First-principles data

LuScTi4Co6 [I4/mmm], at 2.5 GPa by DFT (PBEsol) => volume 13 Å³ per atom